First-principles data

[r²SCAN+D4] SrInGaSe4 in I222: unit cell volume (14 atoms) = 389.4 Å³, volume per atom = 27.82 Å³
[PET-OMAD-S (machine-learned potential)] Mg2ScWS5O in P1: unit cell volume (Z = 1) = 179.4 Å³, volume per atom = 17.94 Å³
[r²SCAN+rVV10] Sc2Zr2C3 in Cmmm: unit cell volume = 206.9 Å³, number of formula units Z = 2
[r²SCAN+rVV10] C8H24O12Si8 in R-3: unit cell volume (hexagonal axes, Z = 3) = 1641 Å³
[PET-OMat-S (machine-learned potential)] PtNiGe2 in Pmc21: unit cell volume = 121.9 Å³, number of atoms in the cell = 8, volume per atom = 15.24 Å³
[r²SCAN+rVV10] zircon-type LuVO4 in I41/amd: unit cell volume = 304.8 Å³, number of atoms in the cell = 24
[r²SCAN] Ca7Ru16SiO48 in Cm: unit cell volume = 1813 Å³, number of formula units Z = 2
[LDA] YInP2 in P4/mmm: unit cell volume (4 atoms) = 84.68 Å³
[optB86b-vdW] CHAsO in Cmc21: unit cell volume (Z = 4) = 164.0 Å³
[r²SCAN] Sr2SF2 in P-3m1: unit cell volume = 103.4 Å³, number of atoms in the cell = 5
[PBE+D3] In2SeS in P63mc: unit cell volume (8 atoms) = 226.7 Å³
[LDA] Nb2GeSTe in P3m1: unit cell volume (5 atoms) = 103.4 Å³, volume per atom = 20.68 Å³
[GGA-PBEsol] Ru3IrGa4 in Im-3m: unit cell volume = 215.1 Å³, number of formula units Z = 2, volume per atom = 13.44 Å³
[AM05] Ge3Si5 in Cm: unit cell volume = 341.6 Å³, number of atoms in the cell = 16
[r²SCAN+D4] 1T-TiSeS: unit cell volume = 62.79 Å³, number of formula units Z = 1
[PET-MAD-S 1.6 (machine-learned potential)] TiMoN2 in Imm2: unit cell volume (8 atoms) = 78.47 Å³, volume per atom = 9.809 Å³
[B3LYP] GaBN2 in P-4m2: unit cell volume = 34.15 Å³, number of atoms in the cell = 4, volume per atom = 8.538 Å³
[optB88-vdW] Ir3S8 in R-3: unit cell volume (hexagonal axes) = 565.7 Å³, number of formula units Z = 3, volume per atom = 17.14 Å³
[PBE+D3] Cd3HgTe4 in P-43m: unit cell volume (8 atoms) = 276.3 Å³, volume per atom = 34.54 Å³
[GGA-PBEsol] Cs2PdF3I in Amm2: unit cell volume (14 atoms) = 362.2 Å³, volume per atom = 25.87 Å³
[r²SCAN] NbRuRhGe in I-4m2: unit cell volume = 117.8 Å³, number of atoms in the cell = 8
[GGA-PBEsol] Fe2CoPd8 in C2/m: unit cell volume (22 atoms) = 303.0 Å³, volume per atom = 13.77 Å³
[GGA-PBE] YCuSn in P63mc: unit cell volume (6 atoms) = 130.8 Å³
[LDA] Cd3SbI3 in Pm-3m: unit cell volume (Z = 1) = 209.4 Å³
[r²SCAN] K2SbF5 in Cmcm: unit cell volume = 541.4 Å³, number of formula units Z = 4
[r²SCAN] MgBe2O3 in Cmc21: unit cell volume (Z = 4) = 196.1 Å³
[rev-vdW-DF2] AsFCl2 in Cm: unit cell volume (Z = 2) = 204.1 Å³
[OFR2] Fe5Si in P-62m: unit cell volume = 61.54 Å³, number of formula units Z = 1
[GGA-PBEsol] Pb2AlNbO6 in Fm-3m: unit cell volume (40 atoms) = 478.5 Å³
[r²SCAN] Li2MgSiS4 in I-4: unit cell volume = 323.1 Å³, number of formula units Z = 2
[GAM] fluorite-type MgF2: unit cell volume = 124.7 Å³, number of atoms in the cell = 12
[r²SCAN] LiGaGe2Se6 in Cc: unit cell volume = 1087 Å³, number of atoms in the cell = 40, volume per atom = 27.18 Å³